Simulation summary

[HSE06] La₂FeGaC [P4/mmm] (remark: doubtful): conventional cell volume (Z = 1) = 112.4 Å³
[PBEsol] Sn₃STe₂ [Cm]: conventional cell volume = 341.0 Å³, number of atoms in the cell = 12, volume per atom = 28.42 Å³
[rVV10] Sn₂WMoS₈ [P3m1]: conventional cell volume = 249.5 Å³, number of formula units Z = 1
[PBEsol] Ag₂ZnSnS₄ [Pc]: conventional cell volume = 356.7 Å³, number of formula units Z = 2
[PET-MAD-S 1.6 (machine-learned potential)] La3In2Ga [P-3m1]: conventional cell volume (Z = 1) = 175.6 Å³, volume per atom = 29.26 Å³
[r2SCAN] Ta₃B₄ [Immm]: conventional cell volume = 144.2 Å³, number of formula units Z = 2, volume per atom = 10.30 Å³
[PBEsol] Ti₃Al₂ [R3̄m]: conventional cell volume (hexagonal axes, 15 atoms) = 241.2 Å³, volume per atom = 16.08 Å³
[Stillinger-Weber (force field)] Hg₅S₃Se₂ [R3m]: conventional cell volume (hexagonal axes, 30 atoms) = 788.1 Å³